First-principles data

According to SCAN, antiperovskite Sc3InC (Pm-3m) has a unit-cell volume (5 atoms) of 93.24 Å³.
At the DFT (PBE) level, iron vanadate (Cmmm) shows a unit-cell volume (Z = 2) of 113.7 Å³ and a volume per atom of 9.479 Å³.
According to r2SCAN meta-GGA, Ag1 C6 (P6/mmm) has a unit-cell volume (Z = 1) of 97.27 Å³.
At the SevenNet-l3i5 (machine-learned potential) level, lutetium tantalate (Cmmm) shows a unit-cell volume of 156.1 Å³, a number of atoms in the cell of 12 and a volume per atom of 13.01 Å³.
According to r2SCAN meta-GGA, Al1 Ga1 Si4 Y4 (C2/m) has a unit-cell volume of 408.6 Å³ and a number of formula units Z of 2.
According to MACE-MPA-0 (machine-learned potential), Ag3 Cu1 Mo2 Pd10 (Amm2) has a unit-cell volume of 498.6 Å³ and a number of atoms in the cell of 32.
At the MACE-MPA-0 (machine-learned potential) level, ErGa3 (Pm-3m) shows a unit-cell volume (4 atoms) of 76.85 Å³.
According to DFT (PBEsol), Al1 Bi2 Co1 O6 (R3) has a unit-cell volume (hexagonal axes) of 326.1 Å³ and a number of formula units Z of 3.
At the PET-OMAD-S (machine-learned potential) level, As1 Bi1 In2 (I-42d) shows a unit-cell volume (Z = 4) of 522.6 Å³ and a volume per atom of 32.66 Å³.
At the r2SCAN+rVV10 level, O3-NaScO2 (R-3m) shows a unit-cell volume (hexagonal axes) of 138.5 Å³ and a number of formula units Z of 3.
According to DFT (PBEsol), Ag1 N1 Ti2 Zr1 (P4/mmm) has a unit-cell volume of 74.96 Å³ and a number of atoms in the cell of 5.
At the PET-OMat-S (machine-learned potential) level, lithium nitridoferrate(II) (Immm) shows a unit-cell volume of 170.7 Å³ and a number of atoms in the cell of 14.